Simulation summary

r²SCAN0 gives monoclinic vanadium(II) chloride [C2/m] a magnetic moment of 0.00 μB per formula unit.
DFT (r2SCAN) gives tetragonal GdCoGe [P4/nmm] a total spin moment per formula unit of 0.00 μB.
DFT (r2SCAN) gives tetragonal La₂AlO₃N [I4mm] a total spin moment of 0.00 μB/formula unit.
DFT (r2SCAN) gives orthorhombic LiAg₂VO₄ [C222₁] a total magnetic moment per formula unit of 0.00 μB.
HSE06+D3 predicts that orthorhombic bismuth sulfoiodide [Pnma] has a net moment of 0.00 μB/formula unit.
DFT (r2SCAN) predicts that tetragonal SmAg₂Ge₂ [I4/mmm] (remark: other calculations of this phase find no net moment) has a total magnetic moment per formula unit of 5.68 μB.
DFT (r2SCAN) gives tetragonal CsNa₂TaSe₄ [I-42m] a magnetic moment per formula unit of 0.00 μB.
DFT (r2SCAN) gives cubic MnTaMoIr [F-43m] (remark: doubtful; another spin order may be lower) a net magnetic moment of 3.05 μB/formula unit.
DFT-PBE predicts that FePt2Ni [P4/mmm] has a net moment of 4.76 μB/formula unit.
DFT (r2SCAN) predicts that monoclinic RbNaIn₂O₄ [P2/m] has a total spin moment per formula unit of 0.00 μB.
DFT-PBEsol predicts that trigonal CoPtCu [P3m1] (remark: another spin order may be lower) has a net magnetic moment of 1.91 μB per formula unit.
DFT (r2SCAN) gives tetragonal phosphorus pentoxide [P4₁2₁2] a total magnetic moment of 0.00 μB per formula unit.